DFT-r2SCAN predicts that B6 Co20 Ta3 [Fm$\bar{3}$m] has an absolute local spin moment on Ta including SOC of 0.22 μ_B and a net spin magnetic moment including spin–orbit interaction of 22.81 μB per formula unit.
DFT-r2SCAN predicts that Bi2CuO4 [P4/ncc] has an absolute local spin moment on Cu including SOC of 0.61 μ_B.
r²SCAN+rVV10 predicts that Cl6 Pa1 Sr1 [R$\bar{3}$] has an absolute local spin moment on Pa including SOC of 0.86 μ_B and a net spin magnetic moment including spin–orbit interaction of 0.93 μB per formula unit.
DFT-r2SCAN gives FePt6Cu [Fm-3m] an absolute local spin moment on Fe including SOC of 3.51 μ_B, an absolute local spin moment on Pt including SOC of 0.19 μ_B and a net spin magnetic moment including spin–orbit interaction of 4.38 μB per formula unit.
r²SCAN+rVV10 gives Cu2 Np1 Se5 Sr2 [C2/m] an absolute local spin moment on Np including SOC of 2.96 μ_B.
DFT-r2SCAN gives Li2 O6 Pa1 Ru1 [R$\bar{3}$] an absolute local spin moment on Ru including SOC of 1.57 μ_B.
DFT-r2SCAN gives Co2 Hf1 Ta1 [Cmcm] an absolute local spin moment on Ta including SOC of 0.17 μ_B, an absolute local spin moment on Co including SOC of 1.54 μ_B and a net spin magnetic moment including spin–orbit interaction of 2.86 μB per formula unit.
DFT-r2SCAN predicts that Ba7 Eu1 Ir2 O12 [R32] has an absolute local spin moment on Eu including SOC of 6.17 μ_B.
DFT-r2SCAN gives Ag6 F12 Ir1 [R$\bar{3}$] an absolute local spin moment on Ag including SOC of 0.20 μ_B.
DFT-r2SCAN gives Cd1 O6 Pa1 Pu1 [P4$_2$nm] an absolute local spin moment on Pu including SOC of 2.55 μ_B.
DFT-r2SCAN predicts that Au4 Pd7 Pt1 [P$\bar{1}$] has an absolute local spin moment on Pd including SOC of 0.00 μ_B, an absolute local spin moment on Pt including SOC of 0.00 μ_B and a net spin magnetic moment including spin–orbit interaction of 0.00 μB per formula unit.
DFT-r2SCAN gives Fe2 Hf1 In1 [Pmma] an absolute local spin moment on Hf including SOC of 0.30 μ_B.
DFT-r2SCAN predicts that Ga1 Ir2 Ni1 [P4/mmm] has an absolute local spin moment on Ni including SOC of 0.88 μ_B.
DFT-r2SCAN predicts that F6 Pu1 Rb2 [P$\bar{3}$m1] has an absolute local spin moment on Pu including SOC of 3.33 μ_B and a net spin magnetic moment including spin–orbit interaction of 3.83 μB per formula unit.
DFT-r2SCAN gives Ir1 Mg1 Ni1 Ta1 [F$\bar{4}$3m] an absolute local spin moment on Ni including SOC of 0.73 μ_B.
DFT-r2SCAN gives Fe1 Ga12 U4 [Im$\bar{3}$m] an absolute local spin moment on U including SOC of 2.12 μ_B and an absolute local spin moment on Fe including SOC of 2.37 μ_B.